Calculated properties

[r²SCAN] AlZr6O (R-3): cell volume V (hexagonal axes) = 475.8 Å³, number of formula units Z = 3